Computed values

Crystal	Symmetry	Method	Result
FrKPo2	P-6m2	r²SCAN+rVV10	mh* (ab plane) 4.1 m0; m*h,∥c 0.75 m0
C2H4N8O2Rb2	P21/c	r²SCAN+rVV10	hole effective mass along [100] 1.7 m0
orthorhombic Bi2 O1 S2	Ibam	r²SCAN+rVV10	hole effective mass along the b axis 0.30 m0; m*h,∥c 0.79 m0; hole effective mass along [100] 1.2 m0
orthorhombic B2 Ge1 La2 O8	Pbcn	r2SCAN meta-GGA	hole effective mass along the b axis 1.7 m0; m*h,∥c 5.8 m0; hole effective mass along [100] 14 m0
C11H8IN3O	P-1	r²SCAN+rVV10	hole mass along an axis tilted 3° from [1−11] 1.2 m0; mh* (16° from b) 5.5 m0
orthorhombic Cu1 Se3 Sr1 Tb1	Cmcm	r2SCAN meta-GGA	hole effective mass along [100] 0.60 m0; m*h,∥c 0.85 m0; hole effective mass along the b axis 1.8 m0
trigonal Ag1 F6 Ir1 Mg1	P-31c	r2SCAN meta-GGA	mh* (ab plane) 8.1 m0; m*h,∥c 5.1 m0
monoclinic C6H8O2	C2/m	r²SCAN+rVV10	hole eff. mass (5° from c) 4.3 m0; hole effective mass along the b axis 17 m0
orthorhombic P2 S6 Tl2	Immm	r2SCAN meta-GGA	m*h,∥c 1.0 m0; hole effective mass along [100] 1.3 m0; hole effective mass along the b axis 36 m0
BaAu2GeSe2S2	C2	r²SCAN+rVV10	hole effective mass at 4 degrees from the direction perpendicular to the bc plane 0.31 m0; hole effective mass along the b axis 0.51 m0; hole eff. mass (4° from c) 1.8 m0
alpha-sodium manganese dioxide	-	r²SCAN+U	effective mass of holes at 2° to the a-axis 1.9 m0; hole effective mass along the b axis 2.8 m0; hole effective mass mh* at 2° from the (001) normal 29 m0
Ca3Ga2N4	C2/c	r2SCAN meta-GGA	hole eff. mass (4° from c) 0.39 m0; hole effective mass at 4 degrees from the direction perpendicular to the bc plane 1.6 m0; hole effective mass along the b axis 1.9 m0